formula; symmetry; functional; result
SiGa; I-4m2, No. 119; r2SCAN+rVV10; unit cell volume (Z = 2) 66.68 Å³
Rh3BiH; Pm-3m; r2SCAN; unit-cell volume (Z = 1) 66.00 Å³
Cs3HoBr6; Fm-3m, No. 225; SevenNet-l3i5 (machine-learned potential); "cell volume V (Z = 4) 1907 Å³; volume per atom 47.67 Å³"
Co2Pd2Si3Ge; Pm, No. 6; PBE; "volume of the unit cell 110.1 Å³; number of atoms in the cell 8"
ZrTiW2C3; Cm, No. 8; PET-OMat-S (machine-learned potential); conventional cell volume (Z = 2) 171.4 Å³
AgCu3Sn3; I4mm, No. 107; HSE12s; "volume of the unit cell 267.9 Å³; number of formula units Z 2; volume per atom 19.13 Å³"
In2GaAs3; Imm2, No. 44; LDA; "conventional cell volume (12 atoms) 308.7 Å³; volume per atom 25.73 Å³"
Mn3B4; Immm; optB88-vdW; "volume of the conventional unit cell 111.9 Å³; number of formula units Z 2"
Pb5InTe4; I4/mmm, No. 139; PBEsol; "cell volume 653.8 Å³; number of atoms in the cell 20"
TiRuFeGe; F-43m; PBEsol; unit cell volume (Z = 4) 204.2 Å³
NaTe; Pbam, No. 55; PBEsol; "cell volume 221.2 Å³; number of atoms in the cell 8"
KNaCa2Cl2Br4; Amm2, No. 38; PBEsol; "volume of the conventional unit cell 569.2 Å³; number of formula units Z 2"
NbPt2; Immm, No. 71; PET-MAD-S 1.6 (machine-learned potential); "unit-cell volume 95.54 Å³; number of atoms in the cell 6; volume per atom 15.92 Å³"
ZnGaSbS; R3m, No. 160; r2SCAN; "conventional cell volume (hexagonal axes, Z = 3) 293.7 Å³; volume per atom 24.48 Å³"
ScZn3; Fm-3m, No. 225; r2SCAN; "conventional cell volume 250.3 Å³; number of formula units Z 4"
AgLiCuS2; I-4m2; PBEsol; "unit cell volume 155.8 Å³; number of formula units Z 2"